crystal & space group & system & method & result \\
\hline
SrGe$_3$ & #139 & substitutional silicon on the germanium site (Si$_{\mathrm{Ge}}$) (site 2 of 2), 1 of 24 replaced & HSE06 & mean density of states in a window of roughly ±0.4 eV centred on E$_F$ 0.330 states/eV per atom \\
NbRu$_2$Pt & #123 & - & MS-B86bl & mean density of states in a window of roughly ±0.4 eV centred on E$_F$ 0.729 states/eV per atom \\
ScAl3AsS3 & Immm & - & LDA & mean density of states in a window of roughly ±0.4 eV centred on E$_F$ 0.490 states/eV per atom \\
Mo$_2$WGa$_3$O$_{12}$ & #12 & - & PBEsol & mean density of states in a window of roughly ±0.4 eV centred on E$_F$ 0.164 states/eV per atom \\
MgCuAs & #129 & - & LDA & mean density of states in a window of roughly ±0.4 eV centred on E$_F$ 0.093 states/eV per atom \\
MnTiSb$_2$ & #164 & 120° spin spiral & LDA & mean density of states in a window of roughly ±0.4 eV centred on E$_F$ 0.995 states/eV per atom; largest on-site spin moment 2.714 μ_B; energy difference ΔE with respect to the FM-initialised solution 88.46 meV per Mn atom \\
Ca$_3$Mg$_3$In$_2$ & #189 & neutral magnesium on the indium site (Mg$_{\mathrm{In}}$), periodic cell with 24 atoms & rev-vdW-DF2 & mean density of states in a window of roughly ±0.4 eV centred on E$_F$ 0.683 states/eV per atom \\
triclinic C12H12Br2Cl2AuN2 & P-1 & uniaxially strained by +2.4% along [100] & HSE06+D3(BJ) & mean density of states in a window of roughly ±0.4 eV centred on E$_F$ 0.091 states/eV per atom \\